First-principles data

- AlInSc<sub>4</sub> (space group P-6m2): r²SCAN+SOC volume of the conventional unit cell 133.0 Å³, number of formula units Z 1, volume per atom 22.16 Å³
- B<sub>2</sub>CoV<sub>3</sub> (space group Amm2): r²SCAN unit cell volume 361.4 Å³, number of formula units Z 6